Computed values

Within r2SCAN meta-GGA, Re3HS4 (space group C2/m) is found to have an average Bader volume per Re atom of 13.7 Å³, an average Bader volume per H atom of 7.0 Å³ and an average Bader volume per S atom of 26.1 Å³.